lanthanum nickel platinum silicide (La2NiPt3Si4) (space group P-4m2, tetragonal) | PBEsol + spin-orbit coupling | electron phonon coupling lambda 0.72 | three lowest branches share of lambda 37 % | superconducting temperature 3.5 K | superconducting temperature anisotropic 4.0 K | superconducting temperature by McMillan's formula 4.0 K | superconducting temperature by Allen and Dynes formula 4.1 K
lanthanum magnesium palladium germanide (LaMgPdGe2) (space group I-4m2, tetragonal) | r2SCAN meta-GGA | electron phonon coupling lambda 0.27 | three lowest branches share of lambda 30 % | superconducting temperature 0.00 K | superconducting temperature anisotropic 0.00 K | Sommerfeld coefficient with phonon enhancement 4.0 mJ/(K² mol of formula units) | states of both spins at Fermi level 0.27 per eV per atom
La-Mg-Au-Sn compound LaMg2AuSn (space group I4mm, tetragonal) | PBEsol + spin-orbit coupling | electron phonon coupling lambda 0.32 | three lowest branches share of lambda 47 % | superconducting temperature 0.00 K | superconducting temperature anisotropic 0.00 K | Sommerfeld coefficient with phonon enhancement 6.6 mJ/(K² mol of formula units) | states of both spins at Fermi level 0.43 per eV per atom
zirconium silicon sulfide (space group P4/nmm, tetragonal) | r2SCAN meta-GGA | electron phonon coupling lambda 0.11 | three lowest branches share of lambda 15 % | superconducting temperature 0.00 K | superconducting temperature anisotropic 0.00 K | Sommerfeld coefficient with phonon enhancement 0.88 mJ/(K² mol of formula units) | states of both spins at Fermi level 0.11 per eV per atom
CaPtSi (space group P213) | r2SCAN meta-GGA | electron phonon coupling lambda 0.20 | three lowest branches share of lambda 20 % | superconducting temperature 0.00 K | superconducting temperature anisotropic 0.00 K | Sommerfeld coefficient with phonon enhancement 1.5 mJ/(K² mol of formula units) | states of both spins at Fermi level 0.18 per eV per atom
B2 ScZn | r2SCAN meta-GGA | electron phonon coupling lambda 0.32 | three lowest branches share of lambda 55 % | superconducting temperature 0.00 K | superconducting temperature anisotropic 0.00 K | Sommerfeld coefficient with phonon enhancement 4.5 mJ/(K² mol of formula units) | states of both spins at Fermi level 0.73 per eV per atom
Ta4NiP (space group P4/mcc) | PBEsol + spin-orbit coupling | electron phonon coupling lambda 0.55 | three lowest branches share of lambda 14 % | superconducting temperature 1.9 K | superconducting temperature anisotropic 2.1 K | superconducting temperature by McMillan's formula 2.1 K | superconducting temperature by Allen and Dynes formula 2.2 K
manganese iron boride (MnFeB2) (space group Amm2, orthorhombic) | DFT (PBEsol) | electron phonon coupling lambda (carriers by spin, minority) 0.69 | transport electron phonon coupling (carriers by spin, minority) 0.74
Ba-Ca-Mg compound Ba4CaMg3 (space group Pmmm, orthorhombic) | r2SCAN meta-GGA | electron phonon coupling lambda 0.41 | three lowest branches share of lambda 29 % | superconducting temperature 0.14 K | superconducting temperature anisotropic 0.14 K | superconducting temperature by McMillan's formula 0.17 K | superconducting temperature by Allen and Dynes formula 0.17 K
zirconium platinum antimonide (Zr6PtSb2) (space group P-62m, hexagonal) | PBEsol + spin-orbit coupling | electron phonon coupling lambda 0.37 | three lowest branches share of lambda 28 % | superconducting temperature 0.15 K | superconducting temperature anisotropic 0.18 K | superconducting temperature by McMillan's formula 0.17 K | superconducting temperature by Allen and Dynes formula 0.18 K
scandium copper silicide (ScCuSi) (space group Pnma, orthorhombic) | r2SCAN meta-GGA | electron phonon coupling lambda 0.19 | three lowest branches share of lambda 18 % | superconducting temperature 0.00 K | superconducting temperature anisotropic 0.00 K | Sommerfeld coefficient with phonon enhancement 2.5 mJ/(K² mol of formula units) | states of both spins at Fermi level 0.30 per eV per atom
Y2MgCu2 (space group P4/mbm) | r2SCAN meta-GGA | electron phonon coupling lambda 0.72 | three lowest branches share of lambda 29 % | superconducting temperature 3.1 K | superconducting temperature anisotropic 3.3 K | superconducting temperature by McMillan's formula 3.4 K | superconducting temperature by Allen and Dynes formula 3.6 K
Y-Ru-Sn compound YRu4Sn6 (space group I-42m, tetragonal) | r2SCAN meta-GGA | electron phonon coupling lambda 0.47 | three lowest branches share of lambda 17 % | superconducting temperature 0.72 K | superconducting temperature anisotropic 0.75 K | superconducting temperature by McMillan's formula 0.83 K | superconducting temperature by Allen and Dynes formula 0.84 K
strontium rhodium germanide (SrRhGe3) (space group I4mm, tetragonal) | r2SCAN meta-GGA | electron phonon coupling lambda 0.45 | three lowest branches share of lambda 32 % | superconducting temperature 0.57 K | superconducting temperature anisotropic 0.60 K | superconducting temperature by McMillan's formula 0.66 K | superconducting temperature by Allen and Dynes formula 0.67 K
CaRuAsF (space group P4/nmm, tetragonal) | r2SCAN meta-GGA | electron phonon coupling lambda 0.19 | three lowest branches share of lambda 36 % | superconducting temperature 0.00 K | superconducting temperature anisotropic 0.00 K | Sommerfeld coefficient with phonon enhancement 2.6 mJ/(K² mol of formula units) | states of both spins at Fermi level 0.23 per eV per atom
Rh-Pd-Zn compound RhPd4Zn5 (space group P4/mmm, tetragonal) | r2SCAN meta-GGA | electron phonon coupling lambda 0.20 | three lowest branches share of lambda 36 % | superconducting temperature 0.00 K | superconducting temperature anisotropic 0.00 K | Sommerfeld coefficient with phonon enhancement 7.2 mJ/(K² mol of formula units) | states of both spins at Fermi level 0.25 per eV per atom